DFT results

formula & space group & theory & isochoric heat capacity (50 K) [J/(mol K)] & isochoric heat capacity (100 K) [J/(mol K)] & isochoric heat capacity (200 K) [J/(mol K)] & isochoric heat capacity (298 K) [J/(mol K)] & isochoric heat capacity (600 K) [J/(mol K)] & isochoric heat capacity (1000 K) [J/(mol K)] \\
\hline
monoclinic Fe(AsF3)2(AsF6)2 & P21/c & r2SCAN+U+rVV10 & 129 & 230 & 375 & 453 & 536 & 559 \\